First-principles data

formula & symmetry & theory & result \\
\hline
Pt$_3$IrSi$_2$ & #8 & DFT-r2SCAN & unit cell volume 181.4 Å³; number of atoms in the cell 12 \\
Ti$_{16}$Ge$_8$O$_{47}$Te & #1 & DFT-HSE06 & unit-cell volume (72 atoms) 1424 Å³ \\
Li2CdGeBr6 & R3 & DFT-r2SCAN & volume of the conventional unit cell (hexagonal axes, 30 atoms) 786.7 Å³ \\
Ta$_2$VO$_6$ & #12 & r2SCAN+rVV10 & unit-cell volume 221.4 Å³; number of formula units Z 2 \\